Calculated properties

Calculations on cesium-site potassium in monoclinic CsOH·3H<sub>2</sub>O [P2<sub>1</sub>/c] with r²SCAN+rVV10 with HSE06 band edges yield a no. of unpaired e⁻ (charge +1) of 1 and a no. of unpaired e⁻ (charge 0) of 0.00.